* Mg6TiO8 in Fm-3m, Cl on O's site, site 24e at 0.23 0 0, in the growth that favours it most: r2SCAN with HSE06 band edges formation energy with Fermi level at valence band top (charge +1) -2.14 eV, formation energy with Fermi level at valence band top (charge 0) 2.31 eV
* tetragonal As2O5, Cu interstitial (Cu_i), atomic chemical potentials pinned by the products of host decomposition: r2SCAN with HSE06 band edges (remark: further charges may be stable) formation energy with Fermi level at valence band top (charge +2) -2.72 eV, formation energy with Fermi level at valence band top (charge +1) -1.16 eV
* HgZnTe2 in P-4m2, Nd on Hg's site, in the growth that favours it most: r2SCAN+rVV10 with HSE06 band edges formation energy with Fermi level at valence band top (charge +1) 1.16 eV, formation energy with Fermi level at valence band top (charge 0) 2.13 eV, formation energy with Fermi level at valence band top (charge -1) 3.46 eV
* KIO4 in I41/a, K-site vacancy (V_K), atomic chemical potentials pinned by the products of host decomposition: r2SCAN with HSE06 band edges (remark: further charges may be stable) formation energy with Fermi level at valence band top (charge 0) 2.46 eV, formation energy with Fermi level at valence band top (charge -1) 4.27 eV
* Mg4Te3S in Pmn21, S vacancy, in the growth that favours it most: r2SCAN+rVV10 with HSE06 band edges (remark: further charges may be stable) formation energy with Fermi level at valence band top (charge +2) -1.35 eV, formation energy with Fermi level at valence band top (charge +1) 0.04 eV, formation energy with Fermi level at valence band top (charge 0) 1.21 eV, formation energy with Fermi level at valence band top (charge -1) 4.27 eV, formation energy with Fermi level at valence band top (charge -2) 8.10 eV
* AgMg2AlSe4 in I-42m, Al-on-Mg antisite (Al_Mg), growth conditions giving the lowest defect formation energy: r2SCAN+rVV10 with HSE06 band edges formation energy with Fermi level at valence band top (charge +1) -1.09 eV, formation energy with Fermi level at valence band top (charge 0) 1.77 eV, formation energy with Fermi level at valence band top (charge -1) 4.66 eV
* Ca3Ge4 in P63/m, In on Ge's site, site 6h at 0.37 0.06 0.25, in the growth that favours it most: r2SCAN with HSE06 band edges formation energy with Fermi level at valence band top (charge +1) 0.85 eV, formation energy with Fermi level at valence band top (charge 0) 0.78 eV, formation energy with Fermi level at valence band top (charge -1) 1.16 eV
* GaAl2As3 in Cc, Mg atom occupying an Al lattice site (Mg_Al), 4a site (0.5, 0.08, 0.5), most favorable growth conditions for the defect: r2SCAN with HSE06 band edges formation energy with Fermi level at valence band top (charge 0) 1.31 eV, formation energy with Fermi level at valence band top (charge -1) 1.36 eV
* 1T-PtS2 in P-3m1, N atom occupying a S lattice site (N_S), growth conditions giving the lowest defect formation energy: r2SCAN+rVV10 with HSE06 band edges formation energy with Fermi level at valence band top (charge +1) 4.44 eV, formation energy with Fermi level at valence band top (charge 0) 3.75 eV, formation energy with Fermi level at valence band top (charge -1) 4.57 eV
* LiBa2ReN4 in P21/m, Li on Ba's site, site 2e at 0.69 0.25 0.42, in the growth that favours it most: r2SCAN with HSE06 band edges (remark: further charges may be stable) formation energy with Fermi level at valence band top (charge 0) 2.73 eV, formation energy with Fermi level at valence band top (charge -1) 3.33 eV
* BaAu2SnS4 in C2221, Sb atom occupying a Sn lattice site (Sb_Sn), growth conditions giving the lowest defect formation energy: r2SCAN+rVV10 with HSE06 band edges formation energy with Fermi level at valence band top (charge +1) 0.25 eV, formation energy with Fermi level at valence band top (charge -1) 1.25 eV
* YAgSe2 in P212121, Ho on Y's site, in the growth that favours it most: r2SCAN with HSE06 band edges formation energy with Fermi level at valence band top (charge 0) 0.10 eV
* příbramite (CuSbSe2) in Pnma, Te on Sb's site, in the growth that favours it most: r2SCAN+rVV10 with HSE06 band edges formation energy with Fermi level at valence band top (charge +1) 0.26 eV, formation energy with Fermi level at valence band top (charge 0) 0.91 eV, formation energy with Fermi level at valence band top (charge -1) 1.57 eV
* K4BeP2 in R-3m, Cu on Be's site, in the growth that favours it most: r2SCAN+rVV10 with HSE06 band edges (remark: further charges may be stable) formation energy with Fermi level at valence band top (charge +1) 0.33 eV, formation energy with Fermi level at valence band top (charge 0) 0.18 eV, formation energy with Fermi level at valence band top (charge -1) 1.71 eV
* Cu3In2GaSe6 in C2, In-on-Cu antisite (In_Cu), 2b site (0, 0.25, 0.5), under growth conditions most favorable to the defect: r2SCAN with HSE06 band edges (remark: further charges may be stable) formation energy with Fermi level at valence band top (charge +2) -0.44 eV, formation energy with Fermi level at valence band top (charge +1) 0.48 eV, formation energy with Fermi level at valence band top (charge 0) 1.43 eV
* BaCuSi2P3 in P21/m, P-site vacancy (V_P), 4f (0.38, 0.55, 0.25), growth limit minimizing the defect's ΔHf: r2SCAN with HSE06 band edges formation energy with Fermi level at valence band top (charge +1) 1.17 eV
* SrTiO3 in P4mm, Al on Ti's site, in the growth that favours it most: r2SCAN with HSE06 band edges (remark: By its imaginary polar vibration the perfect crystal would distort at 0 K, and these numbers are for the undistorted form) formation energy with Fermi level at valence band top (charge +1) 0.58 eV
* chalcopyrite-type ZnSnP2, H interstitial (H_i), growth conditions giving the lowest defect formation energy: r2SCAN with HSE06 band edges formation energy with Fermi level at valence band top (charge +1) 0.76 eV, formation energy with Fermi level at valence band top (charge 0) 2.27 eV, formation energy with Fermi level at valence band top (charge -1) 3.03 eV
* Ba6Sc2Al4O15 in P2/c, O-site vacancy (V_O), 4g site at (0.32, 0.18, 0.69), under growth conditions most favorable to the defect: r2SCAN with HSE06 band edges (remark: further charges may be stable) formation energy with Fermi level at valence band top (charge +2) -6.76 eV, formation energy with Fermi level at valence band top (charge +1) -3.14 eV, formation energy with Fermi level at valence band top (charge 0) 0.29 eV, formation energy with Fermi level at valence band top (charge -1) 5.21 eV, formation energy with Fermi level at valence band top (charge -2) 10.36 eV
* tetragonal ZnP2, P-site vacancy (V_P), 8b site (0.01, 0.02, 0.37), under growth conditions most favorable to the defect: r2SCAN with HSE06 band edges formation energy with Fermi level at valence band top (charge +1) 1.65 eV, formation energy with Fermi level at valence band top (charge 0) 2.41 eV, formation energy with Fermi level at valence band top (charge -1) 3.78 eV
* Cd2B2O5 in P-1, Li atom occupying a Cd lattice site (Li_Cd), 2i, frac. coords. 0.23 0.35 0.09, growth conditions minimizing the defect's E_form: r2SCAN with HSE06 band edges (remark: further charges may be stable) formation energy with Fermi level at valence band top (charge 0) 1.77 eV, formation energy with Fermi level at valence band top (charge -1) 3.19 eV
* Sr2InNbO6 in P21/c, In vacancy, in the growth that favours it most: r2SCAN with HSE06 band edges formation energy with Fermi level at valence band top (charge +1) 3.19 eV, formation energy with Fermi level at valence band top (charge 0) 4.75 eV, formation energy with Fermi level at valence band top (charge -3) 9.07 eV
* ordered Hg0.75Zn0.25S in P-43m, Fe atom occupying a Zn lattice site (Fe_Zn), growth conditions giving the lowest defect formation energy: r2SCAN+rVV10 with HSE06 band edges formation energy with Fermi level at valence band top (charge +1) -0.65 eV, formation energy with Fermi level at valence band top (charge 0) 0.30 eV, formation energy with Fermi level at valence band top (charge -1) 2.20 eV
* KHfS2F in P21/m, S-on-F antisite (S_F), growth conditions giving the lowest defect formation energy: r2SCAN with HSE06 band edges (remark: further charges may be stable) formation energy with Fermi level at valence band top (charge 0) 1.58 eV, formation energy with Fermi level at valence band top (charge -1) 2.95 eV